ScAl3N4 in Cm, No. 8, at 600 K | DFT-r2SCAN | phononic part of the thermal conductivity 36 W/(m K) | κL (isotopically pure) 36 W/(m K) | lattice thermal conductivity at a crystallite size of 100 nm 23 W/(m K) | thermal diffusivity of the lattice 11 mm²/s | isochoric volumetric heat capacity 3.22 MJ/(m³ K) | anharmonic linewidth/frequency (heat-capacity-weighted, %) 0.77
MgIrSn2 in Cmcm, No. 63, +3% uniaxial strain along [001], other dimensions held | DFT (LDA) | computed VBM–CBM gap 0.00 eV
Pt2InGe2 in C2/m, No. 12 | DFT-r2SCAN | magnitude of the Ge quadrupole coupling constant 28.2 MHz | maximum germanium nuclear quadrupole resonance (NQR) frequency 4.54 MHz
Y5Si3 on Si(001), with segregated Al | r2SCAN with HSE06 band edges (remark: this method failed its lab check) | Schottky barrier Φn 0.18 eV | Schottky barrier Φp 0.94 eV
magnesium boron nitride in P6_3/m, No. 176 | TASK | directionally averaged hole effective mass (harmonic mean) 1.908 m_e
Ag3Sc(AsO4)2 in C2/m | DFT-r2SCAN | ΔHf -1.48 eV atom⁻¹
CdHgS2 in C2, No. 5, +2.4% biaxial strain in the (010) plane | DFT-PBEsol | lowest zone-center optical phonon frequency (negative if imaginary) 29.73 cm-1
Ti3WAl4 in C2/m, No. 12 | PET-OMAD-S (machine-learned potential) | lowest zone-center optical phonon frequency (negative if imaginary) 105.1 cm-1
HgCd in R-3m, No. 166 | DFT-r2SCAN | K0 39 GPa
CaMg6NiO8 in P4/mmm, No. 123 | r2SCAN+U | nearest-neighbour Mg–O distance 2.01 Å | nearest-neighbour Ni–O distance 2.14 Å | nearest-neighbour Ca–O distance 2.16 Å
ScZrRhCu in F-43m, at 3 GPa | DFT (LDA) | average DOS within approximately ±0.2 eV of the Fermi level 0.726 states/eV per atom | avg. Fermi velocity vF 4.015 10⁵ m/s
CaScAl4 in F-43m, No. 216 | DFT-r2SCAN | volume 19.5 Å^3/atom
zirconium triselenide in P2_1/m, No. 11, +1.5% biaxial strain in the (001) plane | rVV10 | lowest zone-center optical phonon frequency (negative if imaginary) 43.33 cm-1
C12H9Cl4NO in P-1, No. 2 | r2SCAN+rVV10 | energy above the convex hull 263 meV/atom | E_coh 4.85 eV atom⁻¹ | mass density 1.70 g/cm^3
Y2ReB6 in Pbam | DFT-r2SCAN | K0 212 GPa
InGaS3 in Cmc21, S on Ga's site | r2SCAN+rVV10 with HSE06 band edges | emission bandwidth at 300 K for hole capture by a center of charge -1 0.37 eV
SrRuFeGe2 in I-4m2, No. 119, neutral V_Fe, 25-atom cell | PBEsol+DMFT | largest long-lived d-shell local moment in the paramagnetic state 1.673 μB | max. d-shell μ_inst 2.264 μB
orthorhombic samarium(III) fluoride | DFT-r2SCAN | vibrational Helmholtz energy A_vib at 50 K 48 meV/atom | vibrational Helmholtz energy A_vib at 100 K 46 meV/atom | vibrational Helmholtz energy A_vib at 200 K 34 meV/atom | vibrational Helmholtz energy A_vib at 298 K 14 meV/atom | vibrational Helmholtz energy A_vib at 600 K -90 meV/atom | vibrational Helmholtz energy A_vib at 1000 K -284 meV/atom
Sr3MgPtO6 in R-3c, No. 167, N_O, in the growth that favours it most | r2SCAN with HSE06 band edges | formation energy with the Fermi level at midgap 3.57 eV
ZnGa3Al in P-1, No. 2 | DFT-r2SCAN | modulus of elasticity in shear 20.6 GPa | Young's modulus (Y) 55.9 GPa | ν 0.36 | mass density 5.83 g/cm^3 | inverse volume compressibility 61.8 GPa | universal anisotropic index 1.4
Cd2Sn2AsSb3 in C2, No. 5, -2.25% biaxial strain in the (100) plane, other dimensions held | DFT-PBEsol | elastic strain energy 11.35 meV/atom | mean in-plane stress σ∥ (positive = tensile) -2.484 GPa
ZnZrNb2O8 in P2, No. 3 | DFT-r2SCAN | energy above the convex hull 17 meV/atom | E_coh 6.47 eV atom⁻¹ | mass density 5.59 g/cm^3
Ca3MgFe2(CO3)6 in P-1, at 600 K | r2SCAN+U | phononic part of the thermal conductivity 2.3 W/(m K) | κL (isotopically pure) 2.3 W/(m K) | lattice thermal conductivity at a crystallite size of 100 nm 2.1 W/(m K) | thermal diffusivity of the lattice 0.72 mm²/s | isochoric volumetric heat capacity 3.16 MJ/(m³ K) | anharmonic linewidth/frequency (heat-capacity-weighted, %) 5.2
anorpiment (arsenic(III) sulfide) in P-1, No. 2, H_i | DFT-HSE06 | charge-state transition level (+1/0) referenced to the VBM 1.47 eV | charge-state transition level (+1/0) under the CBM 1.16 eV | charge-state transition level (0/−1) referenced to the VBM 1.64 eV | charge-state transition level (0/−1) under the CBM 1.00 eV